Calculated properties

Q: What does r2SCAN give for FrAg2CuTe2 in C2/m, no. 12?
A: The unit cell volume is 465.9 Å³, the number of atoms in the cell is 12 and the volume per atom is 38.83 Å³.

Task: estimate the rVV10 result for CuAlSe2 in C2, no. 5.
Answer: cell volume (Z = 2) 175.1 Å³